Simulation summary

GAM predicts that Al1 Bi2 In1 (I-42d) has a unit cell volume of 627.3 Å³ and a number of atoms in the cell of 16.
r2SCAN gives Mn3Si (Fm-3m) a unit cell volume of 179.8 Å³ and a number of atoms in the cell of 16.
PBEsol predicts that Au1 Cu3 Mg2 (R-3m) has a conventional cell volume (hexagonal axes) of 270.5 Å³ and a number of formula units Z of 3.
HSE06 gives Al1 Cr3 N2 (P63/mmc) a volume of the unit cell of 134.4 Å³ and a number of atoms in the cell of 12.
r2SCAN gives Cd1 Pt1 Sc1 (I4mm) a conventional cell volume (6 atoms) of 111.2 Å³.
r2SCAN gives orthorhombic Y2W3O12 a cell volume V (68 atoms) of 1435 Å³.
PET-MAD-S 1.6 (machine-learned potential) predicts that C3 Hf1 Zr2 (I4/mmm) has a conventional cell volume (Z = 2) of 155.4 Å³.
r2SCAN+rVV10 gives B1 Mg3 N3 (P4/mmm) a volume of the unit cell (Z = 1) of 74.20 Å³ and a volume per atom of 10.60 Å³.
PBEsol predicts that Co1 O6 Pb2 V1 (Pmm2) has a unit cell volume (Z = 1) of 132.3 Å³ and a volume per atom of 13.23 Å³.
r2SCAN gives Ca2 Cu2 Ga1 (Immm) a volume of the unit cell of 205.0 Å³ and a number of formula units Z of 2.
r2SCAN gives Ca1 F7 Pb1 Rb1 (Cmcm) a unit cell volume (40 atoms) of 673.2 Å³ and a volume per atom of 16.83 Å³.
LDA gives Ga2 N3 Sc1 (P3m1) a unit cell volume (Z = 1) of 72.56 Å³ and a volume per atom of 12.09 Å³.